Computed values

Compound & Space group & Functional & Result \\
\hline
InScCu$_{2}$O$_{2}$Te$_{2}$ & P4mm & SevenNet-l3i5 (machine-learned potential) & conventional cell volume (8 atoms) 154.1 Å³ \\
I₆NaTa & C2/m, No. 12 & HSE06+D3 & cell volume (16 atoms) 657.3 Å³ \\
Sr$_{2}$Pt$_{4}$SnGeSi$_{2}$ & P$\bar{4}$m2 & PET-MAD-S 1.6 (machine-learned potential) & unit cell volume (10 atoms) 197.9 Å³ \\
PdAu$_{3}$Zn$_{4}$ & P4/mmm & r2SCAN & unit cell volume 121.7 Å³; number of atoms in the cell 8 \\
GePH & R3m & HSE06+D3 & conventional cell volume (hexagonal axes) 156.5 Å³; number of atoms in the cell 9 \\
hexagonal Mn$_{5}$Si$_{3}$ & - & MACE-MPA-0 (a learned potential that was trained on PBE), at its own relaxed structure and not DFT's & unit cell volume (16 atoms) 188.2 Å³; volume per atom 11.76 Å³ \\
SrGdCuO4 & I4mm & MACE-MPA-0 (machine-learned potential) & volume of the unit cell 179.2 Å³; number of formula units Z 2 \\
Ba$_{3}$Sr$_{3}$P$_{3}$I$_{2}$Cl & Cm & PET-OMat-S (machine-learned potential) & unit-cell volume (24 atoms) 884.7 Å³ \\
AuCu3-type ScIn3 & Pm-3m & PBEsol & volume of the unit cell (4 atoms) 88.35 Å³ \\
HfCuAg2 & P4 & r2SCAN & unit cell volume 1398 Å³; number of formula units Z 20 \\
GaBAs$_{2}$ & R3m & PBE & cell volume V (hexagonal axes, 12 atoms) 225.6 Å³ \\
Mg$_{2}$SiGeSe$_{6}$ & R3 & vdW-DF-cx & conventional cell volume (hexagonal axes) 675.8 Å³; number of formula units Z 3 \\
LiScNbCoCu$_{2}$Al$_{3}$ & Pm & HSE06 & volume of the conventional unit cell 136.4 Å³; number of atoms in the cell 9 \\
Fr$_{2}$PdPo$_{2}$ & Immm & r2SCAN+rVV10 & cell volume (Z = 2) 417.2 Å³ \\
Pd$_{2}$TeI$_{2}$ & P$\bar{6}$m2 & PBE & cell volume V 157.1 Å³; number of atoms in the cell 5 \\
In6N3PAs2 & P31m & r2SCAN & conventional cell volume (12 atoms) 253.3 Å³ \\
ordered HgSe$_{0.5}$S$_{0.5}$ & Cmmm & PET-OMat-S (machine-learned potential) & cell volume V 486.8 Å³; number of atoms in the cell 16 \\
ZnTiWO6 & R3 & r2SCAN & volume of the unit cell (hexagonal axes, 27 atoms) 310.2 Å³; volume per atom 11.49 Å³ \\
KCaClBr2 & Cmcm & PBEsol & volume of the conventional unit cell (20 atoms) 594.9 Å³; volume per atom 29.75 Å³ \\
cubic Hf3N4 & I-43d & LDA & unit cell volume 286.6 Å³; number of formula units Z 4 \\
Nb2SiC & P63/mmc & r2SCAN & unit-cell volume 111.2 Å³; number of formula units Z 2 \\
L12 Pd$_{3}$Fe & - & EAM (force field) & volume of the unit cell (Z = 1) 56.13 Å³ \\
TiBiS2 & P-6m2 & PET-OMat-S (machine-learned potential) & cell volume V (Z = 1) 87.94 Å³ \\
K$_{2}$Au & P6/mmm & WC & cell volume V 96.34 Å³; number of atoms in the cell 3; volume per atom 32.11 Å³ \\